{"compound": "intermetallic FeNi5", "space_group": "P4/mmm", "method": "WC", "remark": "another spin order may be lower", "net magnetic moment [μB/formula unit]": 5.60}
{"compound": "TlCdO2Cl", "space_group": "Pmmn", "method": "rev-vdW-DF2", "total spin moment per formula unit [μB]": 0.00}
{"compound": "intermetallic NbNi2Rh", "space_group": "Pmmn", "method": "DFT (r2SCAN)", "total spin moment [μB/formula unit]": 0.00}
{"compound": "intermetallic MgHf2", "space_group": "I4/mmm", "method": "DFT (r2SCAN)", "magnetic moment [μB/formula unit]": 0.00}
{"compound": "Y2CuS2O14Te2", "space_group": "P-1", "method": "r²SCAN+U", "net magnetic moment [μB/formula unit]": 0.00}
{"compound": "intermetallic TiPtAl2", "space_group": "Fm-3m", "method": "PBEsol+SOC", "remark": "another spin order may be lower", "total magnetic moment [μB/formula unit]": 2.07}
{"compound": "DyRh2PtB (dysprosium rhodium platinum boride)", "space_group": "P4/mmm", "method": "DFT (PBEsol)", "remark": "another spin order may be lower", "total spin moment [μB per formula unit]": 4.93}
{"compound": "intermetallic ZrZnIn2", "space_group": "P4/mmm", "method": "DFT (r2SCAN)", "magnetic moment [μB/formula unit]": 0.00}
{"compound": "Ti3NbGe2 (titanium niobium germanide)", "space_group": "Amm2", "method": "DFT (r2SCAN)", "net moment per formula unit [μB]": 0.00}
{"compound": "Rb2CeScSe4 (rubidium cerium scandium selenide)", "space_group": "P2/m", "method": "r²SCAN+rVV10", "total magnetization per formula unit [μB]": 1.00}
{"compound": "GaZnPO", "space_group": "P3", "method": "r²SCAN+rVV10", "magnetic moment [μB per formula unit]": 0.00}
{"compound": "MgInBr3 (magnesium indium bromide)", "space_group": "Pnma", "method": "HSE06+D3", "magnetic moment per formula unit [μB]": 0.00}
{"compound": "Ti6NH", "space_group": "P-31c", "method": "DFT (r2SCAN)", "net moment per formula unit [μB]": 0.00}
{"compound": "intermetallic PtIrNi", "space_group": "P3m1", "method": "vdW-DF-C09", "remark": "another spin order may be lower", "total magnetic moment per formula unit [μB]": 0.72}
{"compound": "intermetallic MoCoPd2", "space_group": "P4/mmm", "method": "MS1", "remark": "another spin order may be lower", "total magnetic moment [μB per formula unit]": 2.37}
{"compound": "Ru2BaXe5F22", "space_group": "Fmmm", "method": "DFT (r2SCAN)", "net magnetic moment [μB/formula unit]": 6.0}
{"compound": "Ga2CuSi2N5", "space_group": "C2", "method": "DFT (r2SCAN)", "magnetic moment [μB per formula unit]": 0.00}
{"compound": "GaGeTe", "space_group": "R-3m", "method": "DFT (r2SCAN)", "total spin moment [μB/formula unit]": 0.00}
{"compound": "CaPdF4 (calcium palladium fluoride)", "space_group": "I4/mcm", "method": "DFT (r2SCAN)", "magnetic moment per formula unit [μB]": 0.00}
{"compound": "Sr8Mn3N8", "space_group": "C2/m", "method": "DFT (r2SCAN)", "magnetic moment [μB/formula unit]": 1.00}
{"compound": "Sc4NiSi5 (scandium nickel silicide)", "space_group": "Pmmn", "method": "DFT (r2SCAN)", "net magnetic moment [μB per formula unit]": 0.00}
{"compound": "La23TcO24(SO)(O2)11", "space_group": "Pm", "method": "DFT (r2SCAN)", "remark": "the magnetic order is undecided", "total magnetic moment [μB per formula unit]": 4.00}
{"compound": "Mn3Fe2", "space_group": "P4/mmm", "method": "DFT (PBEsol)", "remark": "another spin order may be lower", "total magnetic moment per formula unit [μB]": 6.80}
{"compound": "NaMnVO4 (sodium manganese vanadium oxide)", "space_group": "Cmcm", "method": "r²SCAN+U", "net magnetic moment [μB/formula unit]": 0.00}